Crystal, Symmetry, System, Functional, Remark, Result
Y3HfAl8, P3m1, -, DFT (r2SCAN), -, "plasma energy 3.21 eV; square root of the mean-square Fermi velocity 4.06 ×10⁵ m/s; figure of merit ρ0λ 20.9 ×10⁻¹⁶ Ω m²; ħω_p,min 2.70 eV; max. plasma freq. 3.44 eV; product of bulk resistivity and mean free path (ρ0λ) along the optimal axis 17.7 ×10⁻¹⁶ Ω m²"
Ca2NbWO6, P2_1/c, -, r²SCAN+U, -, convex hull distance ΔE_hull 63 meV atom⁻¹; ρ 6.14 g/cc
Np(HF2)F4, C2/m, -, r²SCAN+rVV10 shifted to the HSE06 gap, -, refractive index extrapolated to infinite wavelength 1.58; high-frequency dielectric constant ε∞ 2.49; n(589 nm) 1.59; Δn (long-wavelength limit) 0.112; birefringence Δn at 589 nm 0.118; Abbe number 54
Sr3Ca3CoCu2Al3, Cm, at 1 gigapascals, DFT (r2SCAN), without LO-TO splitting, top zone-centre optical mode 308 cm⁻¹
YFe4B, P6/mmm, -, DFT (r2SCAN), -, CIELAB lightness L* 80; redness (a*) 1; b* coordinate in CIELAB colour space 3; metric chroma C*ab 3
ordered Cd0.25Hg0.75S0.75Se0.25, R3m, -, Stillinger-Weber (force field), -, G_Hill 26.10 GPa; polycrystalline Young's modulus (Hill) 68.67 GPa; c11 100.2 GPa; c12 44.37 GPa; c13 41.44 GPa; c33 104.0 GPa
ordered Cd0.2Zn0.8S, P3m1, "antisite S on the Cd sublattice, 1a site (0, 0, 0), most favorable growth conditions for the defect", r²SCAN with HSE06 band edges, further charges may be stable, formation energy E_f of the defect with charge +2 for a Fermi level at the top of the valence band 0.66 eV; formation energy E_f of the defect with charge +1 for a Fermi level at the top of the valence band 0.89 eV; formation energy E_f of the defect with charge 0 for a Fermi level at the top of the valence band 1.61 eV
Zr3TaFe8, R3m, -, DFT (r2SCAN), -, atomic volume 14.5 A^3/atom
CsK2Sc(PO4)2, P-3m1, "(0001)-oriented surface, top layer a half-occupied layer of Cs, then O, from the bulk band edges", hybrid DFT (HSE06), -, surface electron affinity 0.05 eV
MgY2Au, P4/mmm, "(110)-oriented surface, t_film = 5.2 Å", HISS+SOC, -, calculated VBM–CBM gap 0.00 eV
Bi4Se3(0001) (R-3m) contact on GeTe(11-20) (R3m), -, -, r²SCAN+rVV10 with HSE06 band edges, this method failed a lab check: a barrier's change between two metals on one substrate, electron Schottky barrier 0.49 eV
RhSbSe, P2_13, "wavelength: 980, thickness: 1000, diameter: 20, bias: 1, gap: HSE06, bands: hse06, shift: -0.5", AMSET (on HSE06's bands), with an input set by hand, electron drift mobility in the photodiode 56.7 cm²/(V s); hole drift mobility in the photodiode 426.5 cm²/(V s)
C16H28Cl2N4NiO8, P-1, -, r²SCAN+rVV10, -, convex hull distance ΔE_hull 457 meV atom⁻¹; cohesive energy Ec 4.20 eV/atom; ρ 1.69 g/cc
Cr4BC, P4/nbm, 1/1 SL, DFT (r2SCAN), -, ρ 7.098 g/cc; average nearest-neighbor distance 2.140 angstrom; unit-cell parameter a 5.033 angstrom; unit-cell parameter c 4.263 angstrom; average distance between B and its 10 nearest neighbours 2.158 angstrom; average distance between C and its 10 nearest neighbours 2.142 angstrom
TiZn2Si, P4/mmm, -1% biaxial strain parallel to (001), DFT (r2SCAN), -, atomic volume 13.8 A^3/atom
Ba3Al3N5, C2/c, (001)-oriented surface, DFT (r2SCAN), may be polar, surface energy per unit area 0.76 J m⁻²